Lu6Y4Te15 in C2/m by r²SCAN+D4 => unit cell volume 1692 Å³, number of formula units Z 2
AgAl2LiSe4 in I-4, no. 82 by PBEsol => unit cell volume (16 atoms) 374.9 Å³
KCuBr4 in P21/c by r²SCAN+rVV10 => unit cell volume 351.7 Å³, number of atoms in the cell 12
body-centered cubic elemental potassium by PBEsol (remark: doubtful) => unit cell volume (2 atoms) 141.5 Å³, volume per atom 70.74 Å³
Bi2Se4Sn in Fmmm, no. 69 by PET-MAD-S 1.6 (machine-learned potential) => unit cell volume 813.4 Å³, number of formula units Z 4
Bi2O3 (bismuth sesquioxide) in Fd-3m, no. 227 by LDA => unit cell volume 1358 Å³, number of formula units Z 16, volume per atom 16.98 Å³
AlBCo4 in I422, no. 97 by PBEsol => unit cell volume 119.0 Å³, number of formula units Z 2
BiTiGeO6 in P-31c by r2SCAN => unit cell volume 209.3 Å³, number of formula units Z 2